{"formula": "Co2Li2NaSc4W5", "sg": "P4/mmm", "xc": "r2SCAN meta-GGA", "heat of formation [eV atom⁻¹]": -0.01}
{"formula": "ordered LuSe0.8S0.2", "sg": "I4/mmm", "xc": "SevenNet-l3i5 (machine-learned potential)", "heat of formation [eV atom⁻¹]": -1.64}
{"formula": "ZrPdPtGe2", "sg": "I-4m2", "xc": "DFT (PBEsol)", "heat of formation [eV atom⁻¹]": -0.61}
{"formula": "BaO7V2Zn", "sg": "P21/c", "xc": "r2SCAN meta-GGA", "heat of formation [eV atom⁻¹]": -2.65}
{"formula": "Sb2Sc3Te", "sg": "Immm", "xc": "r²SCAN+rVV10", "heat of formation [eV atom⁻¹]": -1.23}
{"formula": "SrCu(TeO3)2", "sg": "C2/c", "xc": "r²SCAN+U", "heat of formation [eV atom⁻¹]": -1.60}
{"formula": "Ba3Fe2GeO9", "sg": "P-3m1", "xc": "BLYP", "remark": "doubtful: it includes the strain energy of another functional's geometry", "heat of formation [eV atom⁻¹]": -2.04}
{"formula": "Lu11O24Y5", "sg": "P1", "xc": "r2SCAN meta-GGA", "heat of formation [eV atom⁻¹]": -3.86}